First-principles data

CuSnAsTe in R3m; DFT (LDA); min. optical phonon freq. at Γ (imag. as negative) 39.77 cm^-1
CaCuO2 in P4/mmm, -2% uniaxial strain along [100]; DFT-HSE06; min. optical phonon freq. at Γ (imag. as negative) 148.5 cm^-1